## CaSn2 (space group #164)
PET-OMat-S (machine-learned potential) results
unit cell volume (Z = 1): 92.63 Å³
volume per atom: 30.88 Å³